First-principles data

PBEsol gives Ti2NbGa (space group No. 225) a volume of the conventional unit cell (16 atoms) of 254.7 Å³ and a volume per atom of 15.92 Å³.
rev-vdW-DF2 gives TaWMo2S8 (space group No. 8) a volume of the conventional unit cell of 432.9 Å³ and a number of atoms in the cell of 24.
PET-MAD-S 1.6 (machine-learned potential) gives AgCd2AlSe4 (space group No. 25) a volume of the conventional unit cell (Z = 1) of 215.3 Å³.
PBEsol gives RbWCl6 (space group No. 166) a volume of the conventional unit cell (hexagonal axes) of 662.1 Å³ and a number of atoms in the cell of 24.
r2SCAN predicts that YSc4In15 (space group P4/mmm) has a volume of the conventional unit cell (20 atoms) of 461.0 Å³ and a volume per atom of 23.05 Å³.
PBEsol predicts that Mn4N (space group No. 221) (remark: doubtful) has a volume of the conventional unit cell of 50.21 Å³ and a number of atoms in the cell of 5.
SevenNet-0 (machine-learned potential) gives KAgAlGaS4 (space group I-4) a volume of the conventional unit cell (Z = 2) of 393.3 Å³.
LDA predicts that Cd8S3Se5 (space group No. 160) has a volume of the conventional unit cell (hexagonal axes) of 1230 Å³ and a number of formula units Z of 3.
r2SCAN gives Na2CdPb (space group No. 63) a volume of the conventional unit cell of 464.3 Å³ and a number of formula units Z of 4.
PBEsol gives ScAuGe (space group F-43m) a volume of the conventional unit cell (12 atoms) of 237.8 Å³.
HSE06 predicts that SrSiO3 (space group No. 33) has a volume of the conventional unit cell (20 atoms) of 343.2 Å³.
PET-MAD-S 1.6 (machine-learned potential) predicts that Cd2HgSSe2 (space group No. 36) has a volume of the conventional unit cell of 669.9 Å³, a number of atoms in the cell of 24 and a volume per atom of 27.91 Å³.
r2SCAN+rVV10 predicts that TlAc2PaS6 (space group R3) has a volume of the conventional unit cell (hexagonal axes) of 914.4 Å³, a number of atoms in the cell of 30 and a volume per atom of 30.48 Å³.
r2SCAN+rVV10 gives RbKO (space group No. 166) a volume of the conventional unit cell (hexagonal axes) of 415.1 Å³, a number of atoms in the cell of 18 and a volume per atom of 23.06 Å³.
r2SCAN gives Rh3MgIn2 (space group No. 164) a volume of the conventional unit cell (Z = 1) of 95.51 Å³.
PET-MAD-S 1.6 (machine-learned potential) gives In4GaAs3N2 (space group C2/m) a volume of the conventional unit cell of 369.4 Å³, a number of formula units Z of 2 and a volume per atom of 18.47 Å³.
r2SCAN+rVV10 gives Th2HfTe7 (space group No. 11) a volume of the conventional unit cell (20 atoms) of 715.0 Å³.
MACE-MPA-0 (machine-learned potential) gives Sr4Sc2TaNbO12 (space group I4/mmm) a volume of the conventional unit cell of 550.8 Å³ and a number of formula units Z of 2.
rigid-ion Morse (force field) gives BaCaSn2O6 (space group No. 6) (remark: doubtful) a volume of the conventional unit cell of 135.2 Å³, a number of formula units Z of 1 and a volume per atom of 13.52 Å³.
r2SCAN gives In8Al (space group I4/mmm) a volume of the conventional unit cell (18 atoms) of 454.5 Å³ and a volume per atom of 25.25 Å³.
PBE predicts that Ti2N (space group No. 166) has a volume of the conventional unit cell (hexagonal axes) of 113.5 Å³ and a number of formula units Z of 3.
WC predicts that TaNb2 (space group No. 227) has a volume of the conventional unit cell of 437.1 Å³ and a number of formula units Z of 8.
vdW-DF-cx gives KPb2Cl5 (space group No. 14) (remark: it relaxed far from the starting structure) a volume of the conventional unit cell (32 atoms) of 861.8 Å³.
TM gives Pd4ZnCuAl2 (space group No. 65) a volume of the conventional unit cell (16 atoms) of 218.7 Å³.
r2SCAN predicts that PtIr2O6 (space group No. 136) has a volume of the conventional unit cell (18 atoms) of 193.3 Å³.
Stillinger-Weber (force field) predicts that Zn2SeTe (space group No. 26) has a volume of the conventional unit cell of 204.9 Å³ and a number of formula units Z of 2.
LDA predicts that BaSrHf2O6 (space group P4/mmm) has a volume of the conventional unit cell of 136.8 Å³ and a number of formula units Z of 1.
HSE06 gives SrBiO3 (space group No. 148) a volume of the conventional unit cell (hexagonal axes, Z = 6) of 468.8 Å³.
PBEsol predicts that ZnV2O6 (space group C2) (remark: doubtful) has a volume of the conventional unit cell of 239.4 Å³, a number of formula units Z of 2 and a volume per atom of 13.30 Å³.
MS1 predicts that SrAl2S4 (space group I422) has a volume of the conventional unit cell (Z = 2) of 338.5 Å³ and a volume per atom of 24.18 Å³.
PET-OMat-S (machine-learned potential) predicts that Zr3Al (space group No. 223) has a volume of the conventional unit cell (8 atoms) of 169.9 Å³ and a volume per atom of 21.23 Å³.
r2SCAN predicts that HgIn4As4S (space group No. 160) has a volume of the conventional unit cell (hexagonal axes, 30 atoms) of 842.8 Å³.